Computed values

Within PET-OMAD-S (machine-learned potential), V4FeW3 (Im-3m) is found to have a conventional cell volume of 216.8 Å³ and a number of formula units Z of 2.
GaIn2SbTe6 (Pm) was studied in r2SCAN+rVV10, where its conventional cell volume (Z = 1) equals 308.3 Å³ and its volume per atom equals 30.83 Å³.